Crystal, Space group, Theory, Cell volume [Å³], Number of formula units Z
CsRbIn₂O₂, No. 8, MACE-MPA-0 (machine-learned potential), 345.2, 2